{"compound": "orthorhombic vanadium pentoxide", "space_group": "Cmcm", "method": "r2SCAN+rVV10", "exfoliation energy [meV/Å²]": 14.0, "exfoliation energy [meV/atom]": 40, "exfoliation energy from a better stacking [meV/Å²]": 23.4, "layer ionisation energy [eV]": 9.17}